Computed values

| formula | symmetry | case | theory | remark | result |
|---|---|---|---|---|---|
| Al2SeO6 | Pnnm | (001) surface, ending in half a plane of SeO2 over 2 O, from the bulk band edges | r²SCAN | - | surface electron affinity 5.0 eV |
| CrKTeO₆ | P312, #149 | - | r²SCAN | - | energy above hull 89 meV/atom; cohesive energy 4.18 eV/atom; density 3.92 g/cm³; formation energy with spin-orbit coupling -1.547 eV/atom |
| MnY₄Se₇ | Cm, #8 | - | HSE | - | calculated least direct gap 1.76 eV |
| V₂NbCsO₈ | P2₁/m, #11 | - | r²SCAN | - | electron density of states mass 8.9 m_e; effective density of conduction states at 300 K 6.6e+20 per cm³; distance to the next conduction band 0.00 eV; hole mass 13 m_e; hole density of states mass 13 m_e; effective density of valence states at 300 K 1.2e+21 per cm³ |
| AuNi₂Ba₂ | Immm, #71 | - | r²SCAN | - | shear modulus 13.4 GPa; Young's modulus 34.8 GPa; Poisson ratio 0.30; density 8.00 g/cm³; hydrostatic bulk modulus 19.3 GPa; universal anisotropy index 4.7 |
| InK₂CsCl₄ | P2/m, #10 | - | r2SCAN+rVV10 | - | electron mass (along b) 0.62 m_e; electron mass (at 12° from [10−1]) 0.82 m_e; electron mass (at 13° from [101]) 1.0 m_e |
| Ga₂Ni₃S₂ | R3̄m, #166 | - | r²SCAN | metallic, and in good metals electrons carry most of the heat | bulk over shear modulus 2.27; longitudinal sound speed 4.86 km/s; transverse sound speed 2.56 km/s; mean sound speed 2.86 km/s; Debye temperature 353 K; minimum lattice thermal conductivity 0.95 W/(m K) |
| pyrargyrite (Ag₃SbS₃) | - | positive charge carriers (holes) | HSE06 with spin–orbit coupling | - | Seebeck coefficient at 300 K (doping 1e+18 per cm³) 397 μV/K; Seebeck coefficient at 300 K (doping 1e+19 per cm³) 207 μV/K; Seebeck coefficient at 300 K (doping 1e+20 per cm³) 66 μV/K |
| ZnCoI₃Br | P1, #1 | - | HSE06+D3(BJ) | - | calculated band gap 3.1 eV |
| Zr6NiP2 | P-62m | - | r²SCAN | - | mean Bader basin volume (Zr) 16.8 Å³; mean Bader basin volume (Ni) 20.1 Å³; mean Bader basin volume (P) 23.5 Å³ |
| ZnBeP₄ | P2₁/c, #14 | - | r²SCAN | - | bulk modulus 82 GPa |
| half-Heusler SnNiZr | - | positive charge carriers (holes) | HSE06 with spin–orbit coupling | - | Seebeck coefficient at 900 K (doping 1e+18 per cm³) -102 μV/K; Seebeck coefficient at 900 K (doping 1e+19 per cm³) 156 μV/K; Seebeck coefficient at 900 K (doping 1e+20 per cm³) 325 μV/K; Seebeck coefficient at 900 K (doping 1e+21 per cm³) 149 μV/K |
| TiZr₄Sc | P1̄, #2 | - | r²SCAN | - | plasma frequency 2.17 eV; rms Fermi velocity 2.29 ×10⁵ m/s; resistivity times mean free path 25.9 ×10⁻¹⁶ Ω m²; lowest plasma frequency 2.03 eV; highest plasma frequency 2.33 eV; resistivity times mean free path along best axis 22.6 ×10⁻¹⁶ Ω m² |
| InLiSe₂ | Pna2₁, #33 | N substituting for Se, site 4a at 0.08 0.63 0.38 | HSE | - | transition level above valence band (+3/0) 0.34 eV; transition level below conduction band (+3/0) 2.31 eV; transition level above valence band (0/-1) 0.86 eV; transition level below conduction band (0/-1) 1.80 eV |
| aluminum(001)/zinc aluminate (001) | - | - | r2SCAN+rVV10 with HSE06 band edges | - | electron barrier 1.23 eV |
| AuPd₄Sr₂Ge₃ | P4̄m2, #115 | - | r²SCAN | - | resistivity times mean free path along worst axis 30.5 ×10⁻¹⁶ Ω m² |
| BaTe3 | P-421m | Sb on Te's site, site 2c at 0 0.5 0.12 | DD-RSH-CAM | - | transition level above valence band (+1/0) 0.44 eV; transition level below conduction band (+1/0) 1.04 eV; transition level above valence band (0/-1) 0.57 eV; transition level below conduction band (0/-1) 0.90 eV |
| Au₂Pd₃Mn | Cmmm, #65 | - | r²SCAN | - | interband ε2 (0.5 eV) 40; interband ε2 (0.75 eV) 22; interband ε2 (1 eV) 24; interband ε2 (1.25 eV) 25; interband ε2 (1.5 eV) 23; interband ε2 (2 eV) 19 |
| OsScRa₂O₆ | Fm3̄m, #225 | - | r²SCAN | - | field gradient Vzz (Ra) 0.52 ×10²¹ V/m²; field gradient's asymmetry (Ra) 0.00; field gradient Vzz (Sc) -0.26 ×10²¹ V/m²; field gradient's asymmetry (Sc) 0.00; quadrupole coupling size (Sc) 1.39 MHz; highest NQR line (Sc) 0.298 MHz |
| Ga₂MnBaGe | P2/m, #10 | In substituting for Ga, 1 in 12 | HSE | - | density of states within about 0.4 eV of the Fermi level 0.280 states/eV per atom |
| NiPd₂O₆Se | C2/c, #15 | - | r2SCAN+U | - | bulk modulus 143 GPa |
| MnMg₄Te₄Se | I4̄, #82 | - | r2SCAN+rVV10 | without LO-TO splitting | top optical phonon 286 cm-1 |
| NbRh₃(100) (Pm3̄m) with a nickel monoaluminide (110) (Pm3̄m) overlayer | - | - | r2SCAN+rVV10 | - | work of separation 4.26 J/m²; shortest distance across 2.45 Å; contact potential 0.197 eV |
| Zr₃AgBa₄O₁₂ | Im3̄m, #229 | - | r²SCAN | - | reflectance (450 nm) 12 %; reflectance (550 nm) 7 %; reflectance (633 nm) 14 %; reflectance (650 nm) 16 % |
| SrPdO3 | Cmcm | - | LDA | - | hole mass (harmonic mean over directions) 1.978 m_e |
| VGa₃O₇ | R3m, #160 | +1% biaxial strain in the (11-20) plane | HSE06+BSE | - | binding energy of the lowest direct exciton 1.627 eV; energy of the lowest bright exciton 3.766 eV; refractive index at 589 nm with excitons 2.056 |
| Si₂BP | P4̄m2, #115 | - | r²SCAN | - | density 2.67 g/cm³; cohesive energy 4.91 eV/atom; states at Fermi level 0.035 per eV per atom |
| Zn₂AgPd | P4/mmm, #123 | - | r²SCAN | - | wavelength (dip in reflectance) 400 nm; reflectance (dip in reflectance) 29 % |
| Co₃Fe₃LiP₄ | P6̄m2, #187 | double counting: fixed, kelvin: 600 | PBEsol+DMFT at 600 K with a fixed double counting, paramagnetic | - | paramagnet's gap by DMFT 0.0 eV; mass enhancement by DMFT 1.70; electronic heat capacity coefficient γ by DMFT, per formula unit 41.4 mJ/(mol K²); paramagnet's largest lasting local moment along one axis by DMFT 0.70 μB; largest instantaneous local moment along one axis by DMFT 1.84 μB |
| PmCeCs₂Se₄ | P2/m, #10 | - | HSE | 4f levels left out | calculated least direct gap 2.73 eV |
| Pd₃CdS₄ | P4₂/m, #84 | - | r2SCAN+rVV10 | - | density 6.21 g/cm³; energy above competing phases 101 meV/atom; cohesive energy 3.81 eV/atom |
| AuBaP | P6̄m2, #187 | +0.5% uniaxial strain along [0001] | LDA | - | density of states within about 0.2 eV of the Fermi level 0.157 states/eV per atom; energy relative to the unstrained cell 0.222 meV/atom; uniaxial stress, positive in tension 0.398 GPa |